First-principles data

DFT-HSE06 predicts that KLiSrCl₄ [P2₁/m, No. 11] has a calculated VBM–CBM gap of 6.45 eV.

DFT-HSE06 gives CsPaSe2 [P21/m] a calculated VBM–CBM gap of 0.34 eV.

DFT-HSE06 gives KPN₂ [Fd3̄m, No. 227] (constrained to the RbPN₂ lattice) a calculated VBM–CBM gap of 3.74 eV.

DFT-PBEsol predicts that SmAg₂Zn [C2/c, No. 15] has a calculated VBM–CBM gap of 0.00 eV.

DFT-HSE06 gives PtCrHfO₆ [P4₂nm, No. 102] a calculated VBM–CBM gap of 1.55 eV.

QSGW predicts that ordered SnS₀.₅Se₁.₅ [Cm, No. 8] has a calculated VBM–CBM gap of 3.28 eV.

DFT-r2SCAN gives the (101̄0) face of FrRb₂Br₃ [P3̄m1, No. 164] (8.6 Å thick film) a calculated VBM–CBM gap of 3.65 eV.

an optimally tuned hybrid with spin-orbit coupling predicts that MgCdSi₂As₄ [I4̄, No. 82] has a calculated VBM–CBM gap of 1.94 eV.

DFT-HSE06 gives a random solid solution of Ni₀.₅Co₀.₅TiO₃ [R3̄, No. 148] a calculated VBM–CBM gap of 3.68 eV.

SG4 gives the (010) face of PdNiSn [P2₁/m, No. 11] (9.4 Å thick film) a calculated VBM–CBM gap of 0.00 eV.

DFT-HSE06 predicts that K₃PO₄ [Pnma, No. 62] has a calculated VBM–CBM gap of 5.82 eV.

vdW-DF3-opt1 predicts that CsNaS [P6̄m2, No. 187] has a calculated VBM–CBM gap of 1.86 eV.

r2SCAN+rVV10+SOC gives IrRhPt10 [I4/mmm] a calculated VBM–CBM gap of 0.00 eV.

DFT-HSE06 predicts that La₁₂Cu₅AlSi₃Te₃S₂₅ [P1, No. 1] has a calculated VBM–CBM gap of 2.22 eV.

TPSS gives the (010) face of SrN₆ [Fddd, No. 70] (14.4 Å thick film) a calculated VBM–CBM gap of 3.69 eV.

DFT-r2SCAN gives VNi6Ge [P4/mmm] a calculated VBM–CBM gap of 0.00 eV.